Calculated properties

P6Y5Zr (C2/m) was studied in r2SCAN, where its 46 component of the elastic stiffness tensor in Voigt notation equals 20.9 GPa.

Within r²SCAN+rVV10, Sb8Se3S9 (P-1) is found to have a 24 component of the elastic stiffness tensor in Voigt notation of 0.1 GPa, a 25 component of the elastic stiffness tensor in Voigt notation of 0.0 GPa, a 26 component of the elastic stiffness tensor in Voigt notation of 0.0 GPa, a 34 component of the elastic stiffness tensor in Voigt notation of 0.3 GPa, a 35 component of the elastic stiffness tensor in Voigt notation of 0.1 GPa and a 36 component of the elastic stiffness tensor in Voigt notation of 0.0 GPa.

Within r2SCAN, Ba3Cu2Zn (P4/mmm) is found to have a 11 component of the elastic stiffness tensor in Voigt notation of 43.3 GPa, a 12 component of the elastic stiffness tensor in Voigt notation of 15.6 GPa, a 13 component of the elastic stiffness tensor in Voigt notation of 15.6 GPa, a 33 component of the elastic stiffness tensor in Voigt notation of 43.0 GPa, a 44 component of the elastic stiffness tensor in Voigt notation of 11.4 GPa and a 66 component of the elastic stiffness tensor in Voigt notation of 13.6 GPa.

Pd4AuSn (C2/m) was studied in r2SCAN, where its 11 component of the elastic stiffness tensor in Voigt notation equals 231 GPa, its 12 component of the elastic stiffness tensor in Voigt notation equals 157 GPa, its 13 component of the elastic stiffness tensor in Voigt notation equals 123 GPa, its 22 component of the elastic stiffness tensor in Voigt notation equals 199 GPa, its 23 component of the elastic stiffness tensor in Voigt notation equals 152 GPa and its 33 component of the elastic stiffness tensor in Voigt notation equals 203 GPa.